| Crystal | Symmetry | Functional | Result |
|---|---|---|---|
| Y3NiRh2 | P-3m1, no. 164 | r2SCAN | volume of the unit cell 118.6 Å³; number of atoms in the cell 6 |
| Ga2Al | P4/mmm, no. 123 | PET-MAD-S 1.6 (machine-learned potential) | volume of the unit cell 53.62 Å³; number of formula units Z 1; volume per atom 17.87 Å³ |